## rhombohedral BiScSe3 in R3m
r²SCAN+rVV10 results
layer strain upon isolation from the bulk: 0.2 %
centre-to-centre layer separation in the crystal: 9.60 Å
min. interlayer contact length: 3.73 Å